Compound & Space group & Method & Result \\
\hline
Y5RhAu4 & P4/mmm & PET-MAD-S 1.6 (machine-learned potential) & conventional cell volume (Z = 1) 225.9 Å³ \\
monoclinic In$_3$Te$_2$Se$_2$ & C2/m & rev-vdW-DF2 & conventional cell volume (Z = 2) 396.6 Å³ \\
hexagonal Co$_2$Li$_9$Sr & P6/mmm & DFT (PBEsol) & conventional cell volume (12 atoms) 216.7 Å³; volume per atom 18.05 Å³ \\
orthorhombic Tl$_2$Te$_3$ & Pbam & r2SCAN meta-GGA & conventional cell volume 364.2 Å³; number of atoms in the cell 10 \\